Calculated properties

Formula  Case  Method  E$_b$ (Al$_\text{Si}$′ + Mg$_\text{Si}^{•}$ → (Al$_\text{Si}$–Mg$_\text{Si}$)$^{×}$, energy cost of separating the pair) [eV]  E$_b$ (Al$_\text{Si}$′ + Mg$_\text{Si}^{×}$ → (Al$_\text{Si}$–Mg$_\text{Si}$)′, energy cost of separating the pair) [eV]  E$_b$ (Al$_\text{Si}$′ + Mg$_\text{Si}$′ → (Al$_\text{Si}$–Mg$_\text{Si}$)′′, energy cost of separating the pair) [eV]  E$_b$ (Al$_\text{Si}$′ + Mg$_\text{Si}$′′ → (Al$_\text{Si}$–Mg$_\text{Si}$)′′′, energy cost of separating the pair) [eV]
4H-SiC  Mg$_\text{Si}$–Al$_\text{Si}$ complex  r²SCAN  0.35  0.01  -0.32  -0.94